Calculated properties

* monoclinic ordered BeSnP0.5As1.5 (C2), under biaxial strain of +3% in the (001) plane: rMS-RPBEl computed band-gap energy 0.78 eV
* orthorhombic Mg3V2O8 (Cmce), under biaxial strain of -1% in the (001) plane: DFT-HSE06 computed band-gap energy 5.13 eV; vs measured: unstrained Mg3V2O8 (Cmce): optical gap 3.85 eV (fundamental absorption boundary, optical absorption)